r2SCAN+rVV10 gives HfSeS/WS2 bilayer a binding energy of 15.7 meV/Å², a spacing of 3.36 Å and an interface dipole of 0.0175 eV.
r2SCAN+rVV10 gives PtO2/WSi2N4 bilayer a binding energy of 20.42 meV/Å², a spacing of 2.839 Å and an interface dipole of 0.16 eV.
r2SCAN+rVV10 predicts that SbI3/GeBi2Te4 bilayer has a binding energy of 11.34 meV/Å² and a spacing of 3.655 Å.
r2SCAN+rVV10 predicts that SnS/SnSe2 bilayer (remark: unreliable, as it has next to no gap) has a binding energy of 18.2 meV/Å², a spacing of 3.31 Å and an interface dipole of -0.556 eV.
r2SCAN+rVV10 gives InOCl/HfSe3 bilayer a binding energy of 11.1 meV/Å², a spacing of 3.46 Å and an interface dipole of -0.00433 eV.
r2SCAN+rVV10 gives YOI/In2Se3-tet bilayer a binding energy of 10.9 meV/Å², a spacing of 3.70 Å and an interface dipole of -0.0560 eV.
r2SCAN+rVV10 gives WSSe/In2Se3-tet bilayer a binding energy of 14.7 meV/Å², a spacing of 3.53 Å and an interface dipole of -0.0270 eV.
r2SCAN+rVV10 predicts that MgI2/HfS2 bilayer has a binding energy of 11.0 meV/Å², a spacing of 3.55 Å and an interface dipole of -0.100 eV.
r2SCAN+rVV10 gives PtTeSe on WSe2 a binding energy of 16.23 meV/Å², a spacing of 3.479 Å and an interface dipole of 0.15 eV.
r2SCAN+rVV10 predicts that MoTe2 on MoSe2 has a binding energy of 17.28 meV/Å², a spacing of 3.699 Å and an interface dipole of -0.087 eV.
r2SCAN+rVV10 gives MoxW1−xSe2 (x = 0.75)/GaTe bilayer a binding energy of 14.3 meV/Å², a spacing of 3.68 Å and an interface dipole of 0.0616 eV.
r2SCAN+rVV10 predicts that HfSe3/PtSe2 bilayer has a binding energy of 16.13 meV/Å², a spacing of 3.481 Å and an interface dipole of -0.109 eV.